AlB3N2P2 in Pmm2 / MACE-MPA-0+D3(BJ) (machine-learned potential) / cell volume V (Z = 1) 106.0 Å³
rhombohedral ZnGePAs in R3m / PET-OMat-S (machine-learned potential) / cell volume V (hexagonal axes) 267.5 Å³ / number of atoms in the cell 12
hexagonal Cs₃AgPo in P6₃/m / r²SCAN+rVV10 / cell volume V (Z = 2) 489.8 Å³
monoclinic CuSi₂P₃ in Cc / r²SCAN / cell volume V 427.9 Å³ / number of atoms in the cell 24 / volume per atom 17.83 Å³
hexagonal MgMn₃Co₃P₄ in P6̄m2 / GGA-PBE / cell volume V (11 atoms) 130.3 Å³ / volume per atom 11.85 Å³
L12 LaPd3 in Pm-3m / GGA-PBEsol / cell volume V 71.96 Å³ / number of formula units Z 1
MgScCuZn in F-43m / WC / cell volume V (16 atoms) 257.8 Å³
hexagonal Sc₃ON₂ in P6₃/mmc / r²SCAN / cell volume V (Z = 2) 136.4 Å³ / volume per atom 11.37 Å³
cubic Lu₃SnC in Pm3̄m / MS0 / cell volume V (5 atoms) 103.7 Å³
CsCl-type BaO in Pm3̄m / GGA-PBEsol / cell volume V 36.02 Å³ / number of atoms in the cell 2
Na2Ca2(CO3)3 in Amm2 / r²SCAN / cell volume V 385.0 Å³ / number of formula units Z 2
tetragonal Na₂O₂ in I4̄m2 / r²SCAN / cell volume V 100.3 Å³ / number of atoms in the cell 8
triclinic AgMoPO₄F₂ in P1̄ / r²SCAN+rVV10 / cell volume V 947.5 Å³ / number of atoms in the cell 72
Ag14GaSn in Amm2 / r²SCAN / cell volume V 564.5 Å³ / number of formula units Z 2
monoclinic Ga₂HfTaN₅ in Cm / r²SCAN / cell volume V (108 atoms) 1341 Å³ / volume per atom 12.42 Å³
HfZr2N3 in P2/m / MACE-MPA-0 (machine-learned potential) / cell volume V (Z = 2) 144.6 Å³ / volume per atom 12.05 Å³
tetragonal NaPtIn₅ in P4/mmm / r²SCAN / cell volume V 164.1 Å³ / number of atoms in the cell 7
rhombohedral ordered Mg₀.₂Hg₀.₈S in R3m / GGA-PBE / cell volume V (hexagonal axes, 30 atoms) 785.5 Å³
hexagonal Y₂PbC in P6₃/mmc / r²SCAN+rVV10 / cell volume V (Z = 2) 181.6 Å³
hexagonal HfZr₂ in P6̄m2 / SCAN / cell volume V 67.36 Å³ / number of formula units Z 1
rhombohedral PbRuF₆ in R3̄ / GGA-PBEsol / cell volume V (hexagonal axes) 395.8 Å³ / number of atoms in the cell 24
rhombohedral ZrTiBSe in R3m / r²SCAN / cell volume V (hexagonal axes) 191.5 Å³ / number of atoms in the cell 12
GaAl2N2P in P21 / DFT-LDA / cell volume V 156.3 Å³ / number of atoms in the cell 12
orthorhombic Cu₃TaSe₂Te₂ in Cmm2 / GGA-PBEsol / cell volume V (Z = 2) 376.6 Å³ / volume per atom 23.53 Å³
Zn7S5SeTe in R3m / Stillinger-Weber (force field) / cell volume V (hexagonal axes) 912.6 Å³ / number of atoms in the cell 42
BaMg2Ga in P4/nmm / r²SCAN / cell volume V (Z = 2) 238.5 Å³
Fr2BaSrF6 in Fm-3m / HSE / cell volume V (40 atoms) 970.3 Å³
triclinic RbAuS₂O₈ in P1̄ / HSE / cell volume V 186.9 Å³ / number of formula units Z 1
triclinic SiGe₃S₆Se₂ in P1 / HSE06+D3(BJ) / cell volume V 301.8 Å³ / number of formula units Z 1
tetragonal Sc₂InGaN₄ in P4mm / GGA-PBEsol / cell volume V 89.15 Å³ / number of formula units Z 1 / volume per atom 11.14 Å³
tetragonal Zr₄CN₂ in I4/mmm / GGA-PBEsol / cell volume V (Z = 2) 193.9 Å³
triclinic C₁₂H₁₄O₂ in P1̄ / r²SCAN+rVV10 / cell volume V (56 atoms) 448.6 Å³ / volume per atom 8.010 Å³